Calculated properties

| crystal | symmetry | theory | remark | result |
|---|---|---|---|---|
| Sr2RuSnO6 | I4/m | PBE | not the ground state | unit-cell volume 264.0 Å³; number of atoms in the cell 20 |
| Sr2AgPBr2 | P6_3/mmc | r²SCAN | - | cell volume V (Z = 2) 368.4 Å³; volume per atom 30.70 Å³ |